Computed values

Compound  Symmetry  Case  Method  Remark  Result
In4BiSb2Se  I-42m, #121  +2% biaxial strain parallel to (100), zero out-of-plane strain  DFT (r2SCAN)  -  lowest Γ-point phonon frequency excluding acoustic modes (imaginary reported as negative) 37.35 cm^-1
TlNiSO4  P2_1/m, #11  -  r2SCAN+U  -  E above hull 172 meV/atom; mass density 5.38 g/cm³; energy of formation including the spin-orbit interaction -1.218 eV atom⁻¹
CoGa2TiO6  R3, #146  -  r2SCAN+U  -  mn* parallel to the (001) plane 3.5 m₀; c-axis electron effective mass 13 m₀
FeB-type hafnium monosilicide  -  (100)-plane biaxial strain: +1.5%  DFT (r2SCAN)  -  lowest Γ-point phonon frequency excluding acoustic modes (imaginary reported as negative) 104.8 cm^-1
Pt3Sn2Bi  Cmcm, #63  -  DFT (r2SCAN)  -  unscreened plasma energy of the conduction electrons 4.76 eV; lowest bare plasma energy over all polarisations 4.30 eV; lowest bulk plasmon energy 14.48 eV; localized surface plasmon resonance quality factor −ε1/ε2 at 633 nm 0.67; solar absorptance αs (opaque) 31 %; light transmittance τv of a 10 nm layer 26 %
Co2FeSi  Fm-3m  Zr substituting for Co, 1 in 16  LDA (VWN)  -  mean density of states in a window of roughly ±0.4 eV centred on EF 1.139 states/eV per atom; DOS spin polarization near EF -61.60 %; net spin magnetization integrated over the cell 36.46 μ_B; largest atomic spin magnetic moment 2.635 μ_B
AuCuAsO4  I-4, #82  -  DFT-PBEsol  -  lowest Γ-point phonon frequency excluding acoustic modes (imaginary reported as negative) 75.92 cm^-1
ScMg3Ag  C2/m  -  DFT (r2SCAN)  -  color coordinate L* 82; a* coordinate in CIELAB color space 0.00; CIE 1976 b* coordinate 1; C* (CIELAB color) 1
Sr2CaI6  C2/m, #12  two-dimensional crystal, 2-layer stack  r2SCAN+D3(BJ)  -  cleavage energy 0.2 J m⁻²
RuRh4In5  P4/mmm, #123  -  DFT (r2SCAN)  -  electric field gradient Vzz at Ru 2.92 ×10²¹ V/m²; Ru quadrupolar asymmetry parameter ηQ 0.00; magnitude of CQ(Ru) 32.5 MHz; maximum ruthenium nuclear quadrupole resonance (NQR) frequency 9.74 MHz
Y2ScCu4Ge2Si2  Immm, #71  -  DFT (r2SCAN)  -  reflectance (λ = 450 nm) 47 %; reflectance (λ = 550 nm) 46 %; reflectance (λ = 633 nm) 51 %; reflectance (λ = 650 nm) 51 %
RbMn3AlO8  Cm, #8  -  r2SCAN+U  -  first-neighbor distance r(Mn–O) 1.83 Å; first-neighbor distance r(Al–O) 1.87 Å; first-neighbor distance r(Rb–O) 2.88 Å
ZrPd3  Pm-3m, #221  -  DFT (r2SCAN)  -  shear modulus G 81.8 GPa; E-modulus 214 GPa; Poisson's ratio ν 0.31; mass density 10.7 g/cm³; bulk modulus B 187 GPa; universal elastic anisotropy (AU) 0.28
NaYSi2O6  C2/c, #15  -  DFT (r2SCAN)  -  mean Bader charge on sodium atoms 0.90 e; mean Bader charge on yttrium atoms 2.33 e; mean Bader charge on silicon atoms 3.31 e; mean Bader charge on oxygen atoms -1.64 e
Sr2Np2O7  P2_1/m, #11  -  r2SCAN+U  -  E above hull 0.0 meV/atom; mass density 7.39 g/cm³
Li2LaSi2  P4/mmm, #123  -  PET-OMAD-S (machine-learned potential)  -  lowest Γ-point phonon frequency excluding acoustic modes (imaginary reported as negative) 161.9 cm^-1
Bi2SnTe4  R-3m, #166  -  hybrid DFT (HSE06)  without spin-orbit coupling  theoretical electronic band gap 1.0 eV
Sc3BSb  Pm-3m, #221  -  DFT (r2SCAN)  -  free-carrier plasma frequency 3.01 eV; r.m.s. Fermi speed 3.62 ×10⁵ m/s; ρ·λ 20.4 ×10⁻¹⁶ Ω m²
Ni3AuP8  R-3  -  DFT (r2SCAN)  -  ε″ (interband, 3 eV) 32; ε″ (interband, 5 eV) 8.8
Ag2In2TeS3(20-1) surface  C2, #5  S termination above In, from the bulk band edges  hybrid DFT (HSE06)  -  surface electron affinity χ 4.8 eV
InAl4N2As3  I-4m2, #119  -  DFT (LDA)  -  θD from the mean sound velocity 365.8 K
manganese metasilicate  R-3, #148  -  PBEsol+U  -  theoretical electronic band gap 3.9 eV
LuFe4B  P6/mmm, #191  -  DFT (r2SCAN)  -  shear modulus G 93.3 GPa; E-modulus 235 GPa; Poisson's ratio ν 0.26; mass density 8.89 g/cm³; bulk modulus B 161 GPa; universal elastic anisotropy (AU) 0.02
LaMgAl3  I-4m2  -  DFT (r2SCAN)  -  free-carrier plasma frequency 3.18 eV; r.m.s. Fermi speed 4.48 ×10⁵ m/s; ρ·λ 23.8 ×10⁻¹⁶ Ω m²; minimum plasma frequency 3.08 eV; maximum plasma frequency 3.36 eV; resistivity scaling figure of merit ρλ for the best axis 20.5 ×10⁻¹⁶ Ω m²